Computed values

PET-MAD-S 1.6 (machine-learned potential) run on lithium silver indium selenide (LiAgIn2Se4) (space group I-4) finished: volume of the conventional unit cell (Z = 2) = 433.5 Å³
HISS run on intermetallic Y3Zn4Al2 (space group C2/m) finished: volume of the conventional unit cell = 372.1 Å³, number of atoms in the cell = 18